Computed values

MACE-MPA-0 (machine-learned potential) predicts that rhombohedral Ge5 S1 Se2 Te2 [R-3m, no. 166] has a unit-cell volume (hexagonal axes) of 714.2 Å³ and a number of formula units Z of 3.

r2SCAN gives tetragonal Sn2 Y1 [I4_1/amd, no. 141] a unit-cell volume of 342.9 Å³ and a number of formula units Z of 4.

MACE-MPA-0 (machine-learned potential) predicts that Ga3Al3N4As2 [P3m1] has a unit-cell volume of 170.8 Å³ and a number of atoms in the cell of 12.

r2SCAN+rVV10 gives Rb2SrB3CN2 [P1] a unit-cell volume of 236.6 Å³ and a number of atoms in the cell of 9.

LDA predicts that tetragonal Ca3 Ga1 Hg2 [P4/mmm, no. 123] has a unit-cell volume of 143.8 Å³ and a number of formula units Z of 1.

r2SCAN gives hexagonal Ge1 Pd1 Ti1 [P-6m2, no. 187] a unit-cell volume (3 atoms) of 46.11 Å³.

PBEsol predicts that orthorhombic Al1 Sc1 Zr2 [Pmm2, no. 25] has a unit-cell volume of 82.27 Å³, a number of atoms in the cell of 4 and a volume per atom of 20.57 Å³.

r2SCANh gives monoclinic Bi2 Br1 I1 Mg2 S4 [Cm, no. 8] a unit-cell volume of 499.9 Å³, a number of formula units Z of 2 and a volume per atom of 25.00 Å³.

BEEF-vdW gives trigonal Se5 Te3 W4 [P3m1, no. 156] a unit-cell volume of 287.6 Å³, a number of formula units Z of 1 and a volume per atom of 23.97 Å³.

SevenNet-0 (machine-learned potential) gives Li2CdZnF6 [R3] a unit-cell volume (hexagonal axes, 30 atoms) of 354.9 Å³.

r2SCAN gives orthorhombic Al1 Ca2 Li1 Si2 [Ibam, no. 72] a unit-cell volume (24 atoms) of 509.3 Å³.

MS1 gives tetragonal Ba1 Cu2 P2 [I4/mmm, no. 139] a unit-cell volume of 192.4 Å³, a number of formula units Z of 2 and a volume per atom of 19.24 Å³.

LDA predicts that orthorhombic Br3 Cl1 Cs2 I2 Sn1 [Fmm2, no. 42] has a unit-cell volume (Z = 4) of 1250 Å³.

HSE06 predicts that tetragonal Ni1 P2 Y1 [I-4m2, no. 119] has a unit-cell volume (Z = 2) of 131.4 Å³.

LDA predicts that tetragonal Mo1 Ru2 Si1 [P4/mmm, no. 123] has a unit-cell volume (Z = 1) of 52.45 Å³.

PBE0 predicts that cubic Ga1 Hf1 Ni2 [Fm-3m, no. 225] has a unit-cell volume of 220.3 Å³, a number of formula units Z of 4 and a volume per atom of 13.77 Å³.

MACE-MPA-0 (machine-learned potential) gives BaPt2Si [P63/mmc] a unit-cell volume (Z = 2) of 183.5 Å³.

r2SCAN gives trigonal B3 P1 Sb2 [P3m1, no. 156] a unit-cell volume (Z = 1) of 95.52 Å³ and a volume per atom of 15.92 Å³.

r2SCAN0 predicts that triclinic Ba16 Hf3 Hg1 O24 [P-1, no. 2] has a unit-cell volume of 799.9 Å³ and a number of atoms in the cell of 44.

PBEsol predicts that rhombohedral Ca1 Fr4 P2 [R-3m, no. 166] has a unit-cell volume (hexagonal axes) of 1049 Å³ and a number of atoms in the cell of 21.

PBE predicts that Laves phase Ti2Ni3Si has a unit-cell volume of 151.2 Å³, a number of atoms in the cell of 12 and a volume per atom of 12.60 Å³.

rigid-ion Morse (force field) gives orthorhombic Ge1 O4 Ti1 [Pmn2_1, no. 31] a unit-cell volume of 119.1 Å³, a number of atoms in the cell of 12 and a volume per atom of 9.922 Å³.

LDA gives cubic Cd1 O4 Sr3 [Pm-3m, no. 221] a unit-cell volume of 122.0 Å³, a number of formula units Z of 1 and a volume per atom of 15.25 Å³.

r2SCAN+rVV10 gives monoclinic Dy1 Na3 Nd2 Se6 [C2/m, no. 12] a unit-cell volume (Z = 2) of 630.0 Å³.

PET-OMat-S (machine-learned potential) predicts that trigonal N6 Nb3 Ti2 V1 [P3m1, no. 156] has a unit-cell volume of 122.1 Å³ and a number of atoms in the cell of 12.

r2SCAN-L predicts that rhombohedral Pd1 Y1 Zn4 [R3m, no. 160] has a unit-cell volume (hexagonal axes) of 302.4 Å³ and a number of formula units Z of 3.

r2SCAN predicts that orthorhombic Pt1 Sb2 Sr1 [Cmmm, no. 65] has a unit-cell volume (Z = 2) of 219.3 Å³ and a volume per atom of 27.41 Å³.

HISS gives hexagonal Ga2 Pt4 Sc1 Ta1 [P-6m2, no. 187] a unit-cell volume (Z = 1) of 131.6 Å³ and a volume per atom of 16.45 Å³.

r2SCAN+U predicts that Bi2NiO6 [P-31m] has a unit-cell volume (Z = 1) of 113.0 Å³ and a volume per atom of 12.56 Å³.

MACE-MPA-0 (machine-learned potential) gives trigonal Co1 Ni1 Si1 [P3m1, no. 156] a unit-cell volume of 64.44 Å³ and a number of formula units Z of 2.

MS-B86bl predicts that In5AlN3P3 [P3m1] has a unit-cell volume of 237.8 Å³, a number of formula units Z of 1 and a volume per atom of 19.82 Å³.

r2SCAN+rVV10 gives KCuHgI4 [I-4] a unit-cell volume (Z = 2) of 514.8 Å³.